Calculated properties

Formula & Symmetry & Theory & Result & experiment \\
\hline
AgPdO$_5$P & P$\bar{1}$ & r2SCAN shifted to the HSE06 gap & refractive index at long wavelengths 3.62; electronic permittivity 13.1; refractive index at 589 nm 2.99; birefringence at long wavelengths 1.820; birefringence at 589 nm 1.637; onset of direct absorption at 1 per μm 0.68 eV & - \\
TlCo3O6 & C2/m & r2SCAN+U shifted to the HSE06 gap & refractive index at long wavelengths 2.56; electronic permittivity 6.56; refractive index at 589 nm 2.83; birefringence at long wavelengths 0.123; birefringence at 589 nm 0.260; onset of direct absorption at 1 per μm 2.62 eV & - \\
Ni$_6$OF$_{11}$ & Amm2 & r2SCAN+U shifted to the HSE06 gap & refractive index at long wavelengths 1.62; electronic permittivity 2.63; refractive index at 589 nm 1.66; birefringence at long wavelengths 0.090; birefringence at 589 nm 0.134; Abbe number 15 & - \\
C$_4$N$_4$S$_4$Cl$_2$ & Pbca & r2SCAN+rVV10 shifted to the HSE06 gap & refractive index at long wavelengths 2.39; electronic permittivity 5.69; refractive index at 589 nm 3.67; birefringence at long wavelengths 0.575; birefringence at 589 nm 1.508; onset of direct absorption at 1 per μm 1.78 eV & - \\
NaC$_6$O$_2$Br$_4$ & P2$_1$/c & r2SCAN+rVV10 shifted to the HSE06 gap & refractive index at long wavelengths 2.12; electronic permittivity 4.50; refractive index at 589 nm 1.98; birefringence at long wavelengths 0.252; birefringence at 589 nm 1.134; onset of direct absorption at 1 per μm 1.33 eV & - \\
Er$_4$Te$_4$O$_{26}$S$_4$ & P$\bar{1}$ & r2SCAN shifted to the HSE06 gap & refractive index at long wavelengths 1.77; electronic permittivity 3.14; refractive index at 589 nm 1.80; birefringence at long wavelengths 0.090; birefringence at 589 nm 0.102; Abbe number 41 & - \\
UCdCsI$_6$ & P312 & r2SCAN+U shifted to the HSE06 gap & refractive index at long wavelengths 1.90; electronic permittivity 3.60; refractive index at 589 nm 2.05; birefringence at long wavelengths 0.047; birefringence at 589 nm 0.157; onset of direct absorption at 1 per μm 2.23 eV & - \\
VCaF$_5$ & C2/c & r2SCAN+U shifted to the HSE06 gap & refractive index at long wavelengths 1.46; electronic permittivity 2.14; refractive index at 589 nm 1.47; birefringence at long wavelengths 0.062; birefringence at 589 nm 0.066; Abbe number 69 & - \\
C$_{24}$H$_{26}$N$_4$O$_{14}$ & P$\bar{1}$ & r2SCAN+rVV10 shifted to the HSE06 gap & refractive index at long wavelengths 1.74; electronic permittivity 3.04; refractive index at 589 nm 1.79; birefringence at long wavelengths 0.333; birefringence at 589 nm 0.388; Abbe number 18 & - \\
LiPdRhO4 & Imma & r2SCAN shifted to the HSE06 gap & refractive index at long wavelengths 2.73; electronic permittivity 7.44; refractive index at 589 nm 3.57; birefringence at long wavelengths 0.193; birefringence at 589 nm 0.171; onset of direct absorption at 1 per μm 1.79 eV & - \\
YSiS$_3$ & P2$_1$/c & r2SCAN shifted to the HSE06 gap & refractive index at long wavelengths 2.48; electronic permittivity 6.16; refractive index at 589 nm 2.61; birefringence at long wavelengths 0.019; birefringence at 589 nm 0.018; Abbe number 15 & - \\
LaAgC$_2$O$_6$ & C2/c & r2SCAN shifted to the HSE06 gap & refractive index at long wavelengths 1.74; electronic permittivity 3.02; refractive index at 589 nm 1.76; birefringence at long wavelengths 0.115; birefringence at 589 nm 0.122; Abbe number 48 & - \\
La$_2$AgKBr$_8$ & P2/m & r2SCAN+rVV10 shifted to the HSE06 gap & refractive index at long wavelengths 1.85; electronic permittivity 3.42; refractive index at 589 nm 1.90; birefringence at long wavelengths 0.093; birefringence at 589 nm 0.107; Abbe number 25 & - \\
TlCr2V3S8 & Cm & r2SCAN shifted to the HSE06 gap & refractive index at long wavelengths 3.15; electronic permittivity 9.91; refractive index at 589 nm 3.59; birefringence at long wavelengths 0.253; birefringence at 589 nm 1.260; onset of direct absorption at 1 per μm 1.80 eV & - \\
CoLa$_2$RaS$_5$ & I4/mcm & r2SCAN shifted to the HSE06 gap & refractive index at long wavelengths 2.45; electronic permittivity 6.02; refractive index at 589 nm 2.62; birefringence at long wavelengths 0.035; birefringence at 589 nm 0.080; onset of direct absorption at 1 per μm 2.68 eV & - \\
RhLi$_2$NaH$_6$ & P$\bar{3}$m1 & r2SCAN shifted to the HSE06 gap & refractive index at long wavelengths 1.76; electronic permittivity 3.10; refractive index at 589 nm 1.80; birefringence at long wavelengths 0.059; birefringence at 589 nm 0.070; Abbe number 26 & - \\
CeLiCl$_5$ & C2/c & r2SCAN+rVV10 shifted to the HSE06 gap & refractive index at long wavelengths 1.83; electronic permittivity 3.36; refractive index at 589 nm 1.94; birefringence at long wavelengths 0.092; birefringence at 589 nm 0.117; Abbe number 8.3 & - \\
C$_{22}$H$_{30}$MnN$_{12}$O$_8$ & P$\bar{1}$ & r2SCAN+rVV10 shifted to the HSE06 gap & refractive index at long wavelengths 1.68; electronic permittivity 2.83; refractive index at 589 nm 1.71; birefringence at long wavelengths 0.242; birefringence at 589 nm 0.258; Abbe number 35 & - \\
UKRb$_2$Br$_8$ & P2/m & r2SCAN+U shifted to the HSE06 gap & refractive index at long wavelengths 1.76; electronic permittivity 3.09; refractive index at 589 nm 1.63; birefringence at long wavelengths 0.072; birefringence at 589 nm 0.172; onset of direct absorption at 1 per μm 1.30 eV & - \\
(H3O)BePO4 & Pna21 & r2SCAN shifted to the HSE06 gap & refractive index at long wavelengths 1.55; electronic permittivity 2.41; refractive index at 589 nm 1.56; birefringence at long wavelengths 0.053; birefringence at 589 nm 0.054; Abbe number 95 & - \\
PdHg$_2$Rb$_2$Br$_8$ & C2/m & r2SCAN+rVV10 shifted to the HSE06 gap & refractive index at long wavelengths 2.00; electronic permittivity 3.98; refractive index at 589 nm 2.08; birefringence at long wavelengths 0.289; birefringence at 589 nm 0.338; Abbe number 14 & - \\
SbO2 & Pnna & r2SCAN shifted to the HSE06 gap & refractive index at long wavelengths 2.13; electronic permittivity 4.54; refractive index at 589 nm 2.20; birefringence at long wavelengths 0.102; birefringence at 589 nm 0.115; Abbe number 21 & SbO2 (cervantite, Pna21): refractive index 2 (at 589 nm) \\
Dy$_2$TbK$_3$O$_6$ & C2/m & r2SCAN shifted to the HSE06 gap & refractive index at long wavelengths 1.81; electronic permittivity 3.27; refractive index at 589 nm 1.84; birefringence at long wavelengths 0.074; birefringence at 589 nm 0.079; Abbe number 42 & - \\
ScBi$_2$Na$_3$S$_6$ & C2/m & r2SCAN shifted to the HSE06 gap + spin-orbit coupling & refractive index at long wavelengths 2.81; electronic permittivity 7.88; refractive index at 589 nm 3.33; birefringence at long wavelengths 0.346; birefringence at 589 nm 0.679; onset of direct absorption at 1 per μm 2.31 eV & - \\